compound, symmetry, case, functional, remark, result
Sr2Pd3AsP2, "Immm, no. 71", -, r²SCAN, -, field gradient Vzz (As) 6.00 ×10²¹ V/m²; field gradient's asymmetry (As) 0.03; quadrupole coupling size (As) 45.1 MHz; highest NQR line (As) 22.6 MHz
La2P4O13, "C2/c, no. 15", -, HSE06, -, calculated least direct gap 7.24 eV; calculated band gap with spin-orbit coupling 7.20 eV
LiGeBO4, I-4, "Si on B's site, in the growth that favours it most", r2SCAN with HSE06 band edges, -, formation energy with Fermi level at valence band top (charge +1) -2.91 eV; formation energy with Fermi level at valence band top (charge 0) 2.98 eV; formation energy with Fermi level at valence band top (charge -1) 7.34 eV
NiCu, "I41/amd, no. 141", -, r2SCAN+SOC, -, spin magnetisation 0.23 T
HgP2, "P43212, no. 96", "O substitutional on P (OP), 8b lattice site, (x, y, z) = (0.02, 0.02, 0.63), growth limit where this defect forms most easily", r2SCAN with HSE06 band edges, -, formation energy with Fermi level at valence band top (charge +1) 1.06 eV; formation energy with Fermi level at valence band top (charge 0) 2.00 eV; formation energy with Fermi level at valence band top (charge -1) 2.94 eV
Mo4GaGeC2, "P-6m2, no. 187", -, r²SCAN, -, interband ε2 (0.5 eV) 60; interband ε2 (0.75 eV) 40; interband ε2 (1 eV) 32; interband ε2 (1.25 eV) 28; interband ε2 (1.5 eV) 36; interband ε2 (2 eV) 20
MgMnSe2, "P-4m2, no. 115", -, r2SCAN+rVV10, -, electron density of states mass 1.1 m_e; effective density of conduction states at 300 K 2.7e+19 per cm³; distance to the next conduction band of its spin 0.03 eV; hole mass 3.4 m_e; hole density of states mass 8.8 m_e; effective density of valence states at 300 K 6.6e+20 per cm³
spinel Y2MgS4, -, "Al substitutional on Mg (AlMg), Δμ at the growth limit of lowest defect ΔH_f", r2SCAN with HSE06 band edges, further charges may be stable, formation energy with Fermi level at valence band top (charge +1) -2.00 eV; formation energy with Fermi level at valence band top (charge 0) 0.73 eV